Computed values

- Ti2Hf3As3 in P6_3/mcm: r²SCAN reflectance (450 nm) 46 %, reflectance (550 nm) 53 %, reflectance (633 nm) 51 %, reflectance (650 nm) 52 %
- Ca5Si2N6 in C2/m: r²SCAN mean Bader basin volume (Ca) 12.7 Å³, mean Bader basin volume (Si) 3.6 Å³, mean Bader basin volume (N) 18.9 Å³
- NbP(001) on top of YN(100): r2SCAN+rVV10 with HSE06 band edges (remark: this method failed a lab check: a barrier's change between two metals on one substrate) electron barrier 0.21 eV, hole barrier 0.86 eV
- Cr3Si-type trimolybdenum silicide: r²SCAN formation energy -0.33 eV per atom; vs experimental value: formation enthalpy -27.82 kcal/mol (298 K)
- Al3Pd2RhZr3 in P-62m: r²SCAN resistivity times mean free path along worst axis 45.7 ×10⁻¹⁶ Ω m²
- SrIrPdGaSn in P4/nmm: r²SCAN (remark: metallic, and in good metals electrons carry most of the heat) bulk over shear modulus 2.62, longitudinal sound speed 3.98 km/s, transverse sound speed 2.00 km/s, mean sound speed 2.24 km/s, Debye temperature 242 K, minimum lattice thermal conductivity 0.58 W/(m K)
- alpha-zirconium(II) iodide in P2_1/m, H_i center: r2SCAN+rVV10 with HSE06 band edges unpaired electrons (charge +1) 0.00, unpaired electrons (charge 0) 1
- SnCrKS4 in Pm: r²SCAN mean on site force constant (K) 29 N/m, mean on site force constant (Cr) 181 N/m, mean on site force constant (Sn) 188 N/m, mean on site force constant (S) 124 N/m
- alpha-germanium(IV) nitride, at T = 600 K: r²SCAN frequency below which heat is carried in 100 nm grains (50%) 113 cm-1, frequency below which heat is carried in 100 nm grains (90%) 280 cm-1
- InNi14Co in Amm2: r2SCAN + spin-orbit coupling orbital moments (spins along c, Co) 0.078 μB, orbital moments (spins along b, Co) 0.081 μB
- VWC2 in R-3m: vdW-DF3-opt1 density of states within about 0.2 eV of the Fermi level 0.530 states/eV per atom, mean Fermi velocity 5.632 10⁵ m/s
- PdBaSb in I4_1md: r2SCAN+rVV10 bulk modulus 60 GPa